Computed values

Compound & Space group & Case & Theory & Resistivity times mean free path, ρλ (along c) [10⁻¹⁶ Ω m²] \\
\hline
Sc2TiN3 & P-3m1 & on the lattice of Sc2HfN3 & PBEsol & 30.58 \\
PtCd5 & P-62m & - & PBEsol & 10.39 \\
LaCo2B2 & I4/mmm & at 6 GPa & r2SCAN & 11.13 \\
LaSc2Si3 & P4/mmm & - & r2SCAN & 10.88 \\
YCo2BGe & I4mm & - & r2SCAN & 7.297 \\
CaPdAuGa2 & I-4m2 & - & PBEsol & 13.05 \\
Hf2TaNbGe2 & P-4m2 & - & r2SCAN & 29.01 \\